Formula, Symmetry, Case, Theory, Remark, Highest power factor over relaxation time (300 K) [×10¹⁰ W/(m K² s)], Highest power factor over relaxation time (600 K) [×10¹⁰ W/(m K² s)], Highest power factor over relaxation time (900 K) [×10¹⁰ W/(m K² s)]
K2SO3, P-3m1, holes, HSE06 + SOC, "The holes are so heavy that they may hop rather than move in bands, which the calculation assumes", 7.2, 12, 12